DFT results

SrPbHgO2Cl2 in Cm was studied in DFT-HSE06, where its theoretical least direct gap equals 4.09 eV, its theoretical band gap with spin-orbit coupling equals 3.75 eV and its theoretical least direct gap with spin-orbit coupling equals 3.86 eV.